Task: estimate the DFT (PBEsol) result for TaHfB2 (Amm2).
Answer: e-ph coupling constant 0.302 and electron mean free path at 300 K 10.25 nm

Task: estimate the r2SCAN meta-GGA result for Nb5Ge2Sb (I4/mcm).
Answer: color coordinate L* 76, CIELAB a* (+ red, − green) 1, CIELAB yellow-blue coordinate b* 3 and CIELAB chroma 3

Task: estimate the r2SCAN+rVV10 result for VNiSe4 (Cm).
Answer: incompressibility 41 GPa

Q: What does r2SCAN meta-GGA give for Ga2BaGe2O8 (C2/c)?
A: The highest polar LO phonon frequency is 931 1/cm.

Q: What does r2SCAN meta-GGA give for SnCa2SrO (P4/mmm)?
A: The color coordinate L* is 65, the CIELAB a* (+ red, − green) is 1, the CIELAB yellow-blue coordinate b* is -2 and the CIELAB chroma is 2.

Q: What does HSE06+SOC give for holes in CrY2N4 (P2_1/m)?
A: The thermopower S with 1e+18 carriers/cm³ at 300 K is 611 μV K⁻¹, the thermopower S with 1e+19 carriers/cm³ at 300 K is 413 μV K⁻¹, the thermopower S with 1e+20 carriers/cm³ at 300 K is 219 μV K⁻¹ and the thermopower S with 1e+21 carriers/cm³ at 300 K is 61 μV K⁻¹.

Q: What does r2SCAN meta-GGA give for the 99Ru Mössbauer spectrum of AgNi2RuO6 (R3)?
A: The ruthenium isomer shift referenced to metallic ruthenium is 0.08 mm/s, the e²qQ for Ru is 0.23 mm/s, the EFG Vzz (Ru) is 3.00 ×10²¹ V/m² and the asymmetry parameter η of the Ru EFG tensor is 0.00.

Q: What does mBEEF give for Co4La2GeSb3 (P-4m2)?
A: The DOS near EF (about ±0.2 eV) is 0.640 states/eV per atom, the spin polarisation near the Fermi level is -6.55 % and the largest local magnetic moment (spin contribution) is 1.025 μB.

Q: What does r2SCANh give for OsSb2 (Pnnm)?
A: The calculated minimum direct energy gap is 1.48 eV.

Q: What does r2SCAN meta-GGA give for TiZrCa2Ge2O10 (P-1)?
A: The hole Fröhlich coupling constant is 4.78, the Eb (hole polaron) is 381 meV and the effective LO phonon energy ħω_LO is 74 meV.

Q: What does HSE06 hybrid DFT give for Ag2Sc2HfS6 (P-31m)?
A: The calculated VBM–CBM gap is 1.86 eV.

Task: estimate the r2SCAN meta-GGA result for Hf15CaO31 (P1).
Answer: average QTAIM charge of Ca 1.59 e, average QTAIM charge of Hf 2.73 e and average QTAIM charge of O -1.37 e

Task: estimate the r2SCAN meta-GGA result for Ga2ZnPtSc4 (R-3m).
Answer: interband contribution to ε2 at 3 eV 13 and interband contribution to ε2 at 5 eV 10

Task: estimate the r2SCAN meta-GGA result for AlCu2Ag (Ama2) (with the lattice vectors of AgCu2Sn).
Answer: mean nearest-neighbour (NN) spacing 2.680 angstrom and mean Al-site bond distance (CN = 12) 2.824 angstrom

Task: estimate the PBEsol+SOC result for HfNi2Sb (P6_3/mmc).
Answer: root-mean-square Fermi velocity 0.30 ×10⁶ m/s, electron–phonon coupling-weighted log-average phonon energy ħω_log 14 meV, ħω̄_2 16 meV, EPC constant λ × second moment of the phonon energy ⟨ω²⟩ 110 meV², λ-weighted median phonon energy 13 meV and maximum phonon energy 31 meV

Q: What does r2SCAN+rVV10 give for AuMgKTe2 (Cmme)?
A: The K 3p electron count per atom (filled states) is 6.0, the VBM-referenced center of mass of the occupied K 3p partial DOS is -14.16 eV, the Au 5d electron count per atom (filled states) is 9.8, the VBM-referenced center of mass of the occupied Au 5d partial DOS is -3.00 eV, the Te 5s electron count per atom (filled states) is 1.9 and the VBM-referenced center of mass of the occupied Te 5s partial DOS is -10.50 eV.